DFT results

PET-MAD-S 1.6 (machine-learned potential) run on ordered CuBS0.5Se1.5 [C2, monoclinic] finished: conventional cell volume (16 atoms) = 258.4 Å³, volume per atom = 16.15 Å³
PET-OMat-S (machine-learned potential) run on BeCd4S5 [R3m, rhombohedral] finished: cell volume (hexagonal axes, 30 atoms) = 712.8 Å³
r2SCAN run on KTlH2Cl4 [I422, tetragonal] finished: unit cell volume = 386.4 Å³, number of atoms in the cell = 16, volume per atom = 24.15 Å³
HSE06 run on Au4AgIn [C2/m, monoclinic] finished: unit cell volume = 217.9 Å³, number of formula units Z = 2
r2SCAN run on Pd3Sb2P [Cmc21, orthorhombic] finished: cell volume V = 448.8 Å³, number of formula units Z = 4
PBEsol run on MgCdTe2 [P-4m2, tetragonal] finished: conventional cell volume = 134.3 Å³, number of formula units Z = 1
r2SCAN run on Ba4TiN4 [P-1, triclinic] finished: unit-cell volume (18 atoms) = 392.2 Å³
vdW-DF-cx run on Zr2SnC MAX phase [P63/mmc] finished: conventional cell volume (8 atoms) = 141.4 Å³
PBEsol run on Mn4FePtNi4 [P4/m, tetragonal] finished: unit-cell volume (Z = 1) = 121.7 Å³
r2SCAN run on CaIn6Sn5 [Immm, orthorhombic] finished: volume of the unit cell = 643.9 Å³, number of formula units Z = 2, volume per atom = 26.83 Å³
rev-vdW-DF2 run on Ta4TeS7 [R3m, rhombohedral] finished: volume of the conventional unit cell (hexagonal axes) = 739.5 Å³, number of formula units Z = 3
SevenNet-l3i5+D3(BJ) (machine-learned potential) run on LiAsO2 (lithium metaarsenite) [R-3m, rhombohedral] finished: unit cell volume (hexagonal axes) = 123.7 Å³, number of formula units Z = 3